Simulation summary

magnesium manganese oxide MgMn₄O₈ [R-3m, no. 166] by WC → unit cell volume (hexagonal axes, 39 atoms) 405.8 Å³
LuTl3 [Pm-3m] by DFT (r2SCAN) → unit cell volume (4 atoms) 103.3 Å³
Li4Ni3Cu2Ge3 [P3m1] by DFT (r2SCAN) → unit cell volume (12 atoms) 141.5 Å³
MgGa₂S₃Se [P1, no. 1] by MS-PBEl (remark: doubtful: the cell isn't fully relaxed) → unit cell volume 167.0 Å³, number of formula units Z 1, volume per atom 23.86 Å³